HSE12 gives Sn5SSe3Te [R3m] a calculated band gap of 0.39 eV.
r2SCAN gives rhombohedral BaPt2Au [R-3m, #166] an ε_2 at 3 eV excluding the intraband (Drude) term of 6.8 and an ε_2 at 5 eV excluding the intraband (Drude) term of 5.0.
PBEsol+DMFT at 600 K with a fixed double counting gives Mn3Al4Si2 [C2] a relative DMFT spectral weight of the magnetic ions at the poorer gap edge (taken as 0 for no gap or a gap set by a wide band) of 0.00 % and a DMFT lasting moment m averaged over the Mn sites of 0.60 μB.
r2SCAN gives orthorhombic BaZnTe2O7 [Ama2, #40] a Kurtz–Perry effective second-harmonic generation coefficient d_KP of 2.88 pm/V, a maximum second-order NLO coefficient d for co-polarized fundamental and SH waves of 6.88 pm/V and a Miller's delta of 0.109 pm/V.
r2SCAN+U gives monoclinic Ag2CuFeO4 [P2/m, #10] a conduction-band density-of-states effective mass of 2.5 m0, an effective density of states in the conduction band at 300 K of 9.9e+19 per cm³, an energy distance to the next-lowest conduction band with the same spin orientation of 0.08 eV, a hole mass of 2.0 m0, a m_h* (DOS) of 3.9 m0 and an effective density of states in the valence band at 300 K of 1.9e+20 per cm³.
r2SCAN predicts that the (110) surface plane of tetragonal Ba2CaWO6 [I4/m, #87] (O termination above CaWO2, from the bulk band edges) has a valence band maximum below the vacuum level of 5.86 eV.
HSE06 gives hexagonal Ni5Cu [P-6m2, #187] (+0.75% biaxial strain in the (0001) plane) a DOS near E_F (about ±0.2 eV) of 0.298 states/eV per atom, a spin polarisation near the Fermi level of -24.43 % and a largest local magnetic moment (spin contribution) of 1.060 μB.
r2SCAN gives tetragonal Ca5GaAl2 [I4/mcm, #140] a plasma energy ħω_p of 2.32 eV, an RMS Fermi velocity of 3.22 ×10⁵ m/s, a λ × ρ_0 of 32.2 ×10⁻¹⁶ Ω m², a minimum plasma frequency of 2.06 eV, a maximum plasma frequency of 2.77 eV and a product of bulk resistivity and mean free path (ρ_0λ) along the optimal axis of 24.4 ×10⁻¹⁶ Ω m².
Stillinger-Weber (force field) predicts that trigonal HgZn3STe3 [P3m1, #156] has a bulk elastic modulus of 64 GPa.
r2SCAN gives a neutral O vacancy in rhombohedral BaTiO3 [R3m] (O-rich) (remark: may be in an excited spin state) a formation energy of the unrelaxed defect of 6.42 eV.
r2SCAN+rVV10 gives rhombohedral HgInPSe [R3m, #160] an average volume per atom of 27.0 Å3/atom.
r2SCAN gives tetragonal Co4Si [I4/m, #87] a local magnetic moment on Co of 1.68 μB and a local magnetic moment on Si of -0.04 μB.
PBEsol predicts that Sc2Ni2Ge [Immm] (+2% biaxial strain in the (010) plane) has a lowest q = 0 optical phonon frequency ν_opt (minus sign if imaginary) of 112.4 cm-1.
r2SCAN+rVV10 gives CdSiAs2(101) (I-42d) covered by TiRe(100) (Pm-3m) a minimum atom–atom distance between film and substrate of 2.44 Å and an interface dipole potential step ΔV of 0.31 eV.
r2SCAN gives La2Cu2Ga [Cmmm] a number of 5d electrons per lanthanum atom in filled states of 2.3, an occupied La 5d band center relative to the Fermi level of -2.10 eV, a number of 4f electrons per lanthanum atom in filled states of 0.2, an occupied La 4f band center relative to the Fermi level of -1.37 eV, a number of 3d electrons per copper atom in filled states of 9.7 and an occupied Cu 3d band center relative to the Fermi level of -3.23 eV.
r2SCAN gives tetragonal Na5NdW4O16 [I41/a, #88] a d_NN(W–O) of 1.76 Å, a d_NN(Na–O) of 2.28 Å and a d_NN(Nd–O) of 2.44 Å.